DFT results

triclinic C<sub>14</sub>H<sub>14</sub>N<sub>2</sub>O<sub>3</sub> (P-1, No. 2) by r2SCAN+rVV10 → average C Bader charge 0.35 e, average H Bader charge 0.09 e, average O Bader charge -1.20 e, average N Bader charge -1.30 e
rhombohedral Cd<sub>4</sub>HgTe<sub>5</sub> (R3m, No. 160), +4.5% shear, axes [11-20] and [0001] by PET-MAD-S 1.6 (machine-learned potential) → lowest ω<sub>opt</sub>(Γ) (< 0 if imaginary) 17.78 1/cm
WC-type zirconium monotelluride, (10-10) biaxial strain, ε = +2.4% by DFT (PBEsol) → lowest ω<sub>opt</sub>(Γ) (< 0 if imaginary) 193.3 1/cm
monoclinic GeSe<sub>2</sub>O<sub>6</sub> (P2<sub>1</sub>/c, No. 14) by DFT-LDA (remark: doubtful: it includes the strain energy of another functional's geometry) → E<sub>form</sub> -1.32 eV atom⁻¹
monoclinic vanadium diarsenide (C2/m, No. 12), holes in the valence band by r2SCAN+SOC (remark: The undoped crystal's own electrons and holes change the coefficient by 10 μV/K or more up to 10²¹ per cm³ at 300 K, up to 10²¹ at 600 K and up to 10²¹ at 900 K, and the second set's often at heavier doping and lower temperature too. Those values, of which some even have their sign reversed, hang on the overlap, and on giving electrons and holes the same relaxation time. r2SCAN can close a real gap. HSE06 gives these bands no gap) → thermopower S with 1e+18 carriers/cm³ at room temperature -22 μV/K, thermopower S with 1e+19 carriers/cm³ at room temperature -21 μV/K, thermopower S with 1e+20 carriers/cm³ at room temperature -15 μV/K, thermopower S with 1e+21 carriers/cm³ at room temperature 36 μV/K
Rb5CoTeO2 (P4/mmm), Ca substituting for Rb (10-fold site), 1 in 20 by r2SCAN meta-GGA (remark: doubtful: the moment doesn't fit the electron count, so bands are partly filled on this k-mesh) → total magnetic moment per cell 8.5 μB, maximum local spin moment 1.779 μB
orthorhombic BaMg<sub>5</sub>Si<sub>2</sub> (Immm, No. 71) by r2SCAN meta-GGA → C11 92.8 GPa, C12 19.7 GPa, C13 24.4 GPa, C22 103 GPa, C23 18.1 GPa, C33 93.1 GPa
monoclinic Rb<sub>2</sub>PaS<sub>3</sub> (C2/m, No. 12) by r2SCAN+rVV10 shifted to the HSE06 gap → theoretical absorption onset energy minus bandgap 0.30 eV, optical absorption edge at 10 μm⁻¹ (direct transitions only) 4.78 eV, absorption coefficient at 589 nm from direct transitions 0.00 per μm, ideal solar cell efficiency for a 0.5 μm thick absorber with direct absorption only 8.3 %
RaCoCl4 (I41/amd) by r2SCAN+U+rVV10 shifted to the HSE06 gap → n(0) 1.65, electronic contribution to the dielectric constant 2.73, index of refraction at 589 nm 1.67, birefringence Δn at long wavelengths 0.028, birefringence at 589 nm 0.031, V-number 41
tetragonal Mg<sub>4</sub>WRh<sub>5</sub> (P4/mmm, No. 123) by r2SCAN meta-GGA → W-site V<sub>zz</sub> 9.05 ×10²¹ V/m², EFG asymmetry parameter η at the W site 0.00
orthorhombic AgPdIn2Bi2 (F222) by DFT (PBEsol) (remark: without LO-TO splitting) → maximum zone-center phonon frequency (no LO-TO splitting) 158 1/cm
trigonal SnB<sub>2</sub>O<sub>3</sub>F<sub>2</sub> (P31m, No. 157), S<sub>F</sub> by r2SCAN+rVV10 with HSE06 band edges (remark: further charges may be stable) → (0/−) thermodynamic transition level above the valence band edge 2.18 eV, (0/−) thermodynamic transition level below the conduction band edge 3.62 eV